Task: estimate the r2SCAN+rVV10 result for Hf1 Na1 Rb1 S3 (C2/c, #15).
Answer: cohesive energy including spin-orbit coupling 4.60 eV per atom

Q: What does DFT-r2SCAN give for Hf2 O7 Sc2 (C2/m, #12)?
A: The cohesive energy including spin-orbit coupling is 7.29 eV per atom.